1. antifluorite K2ReBr6 [Fm-3m]: r2SCAN (remark: not the ground state) magnetic moment per formula unit 3.00 μB
2. CrCoAs [P-62m]: r2SCAN total magnetic moment 4.27 μB/formula unit
3. Hf2Al3 [Fdd2]: r2SCAN net magnetic moment per formula unit 0.00 μB
4. Si(CN2)2 [P-4n2]: r²SCAN+rVV10 total magnetic moment 0.00 μB per formula unit
5. VSe2 [P-3m1]: PBE+D3(BJ) (remark: not the ground state) magnetic moment 0.47 μB per formula unit
6. V2Pd3Au3 [Fmmm]: r²SCAN+rVV10 (remark: another spin order may be lower) total spin moment 5.26 μB/formula unit
7. Heusler Ni2TiIn: optB88-vdW magnetic moment per formula unit 0.00 μB
8. ThNi5P2 [Immm]: r2SCAN total spin moment 0.00 μB/formula unit
9. K2NiAs2 [Cmcm]: r²SCAN+rVV10 (remark: the magnetic order is undecided) magnetic moment per formula unit 0.47 μB
10. Heusler Ni2MnIn: PBE magnetic moment 4.26 μB per formula unit
11. BaNi4O8 [R-3m]: SCAN (remark: other calculations of this phase find no net moment) total spin moment 2.03 μB/formula unit
12. Al4SiO8 [C2/m]: r2SCAN net moment 0.00 μB/formula unit
13. KAuO2 [Pmmm]: r²SCANh net moment 0.00 μB per formula unit
14. FeB-type YPt: r2SCAN net moment 0.00 μB per formula unit
15. ScWO4 [Pmc21]: r²SCAN+U (remark: the magnetic order is undecided) magnetic moment per formula unit 1.00 μB
16. Cs3CuCoO4 [P-1]: r2SCAN total magnetic moment 0.00 μB/formula unit